Q: What does r2SCAN meta-GGA give for La2Fe2Cl in P63/mmc?
A: The formation energy is -0.68 eV/atom.